crystal, space group, case, measured, theory, remark, result
In₂CrVO₆, R3, at T = 300 K, -, r²SCAN+U, -, frequency ω at which the normalized cumulative κL reaches 50% 67 cm^-1; frequency ω at which the normalized cumulative κL reaches 90% 148 cm^-1
stannite copper zinc germanium sulfide, -, "Re_Zn, sublattice concentration 1/5", -, r²SCAN+D3(BJ)-ATM, "doubtful: the moment doesn't fit the electron count, so bands are partly filled on this k-mesh", net spin magnetisation per cell 0.625 Bohr magnetons; maximum spin magnetic moment on a single atom 0.103 Bohr magnetons
Ba₂(CN₂)BrCl, Cm, -, -, r²SCAN+rVV10, -, K/G 3.57; vl 3.67 km s⁻¹; transverse wave speed cT 1.66 km s⁻¹; Debye-averaged speed of sound 1.87 km s⁻¹; TD 189 K; minimum lattice thermal conductivity κ_min 0.45 W/m-K
Cd2Zn2TeS3, Cm, -, -, DFT (PBEsol), -, formation energy -0.6 eV/atom
CsKP₃, Fmmm, -, -, DFT (PBEsol), -, formation energy -0.5 eV/atom
In₂UI₈, C2/m, -, -, r²SCAN+rVV10, -, mean In Bader volume 26.2 Å³; mean U Bader volume 22.3 Å³; mean I Bader volume 51.3 Å³
Ca₂Fe(PO₄)₂·4H₂O, P-1, -, "density = 2.83 g/cm³ (anapaite, specific gravity of mineral)", r²SCAN+U, -, shear modulus μ 33.1 GPa; modulus of elasticity 86.0 GPa; Poisson's ratio (μ) 0.30; ρ 2.83 g/cm3; bulk modulus under hydrostatic loading 70.3 GPa; elastic anisotropy index Aᵁ 0.77
Mo₃Cr₃Si₂, R32, -, -, DFT (r2SCAN), -, zz component of the Mo electric-field-gradient tensor in its principal axis system 7.18 ×10²¹ V/m²; η of the EFG at Mo 0.04; size of the Mo NMR quadrupolar coupling CQ 3.82 MHz; highest NQR transition frequency for Mo 1.15 MHz; zz component of the Cr electric-field-gradient tensor in its principal axis system 0.33 ×10²¹ V/m²; η of the EFG at Cr 0.07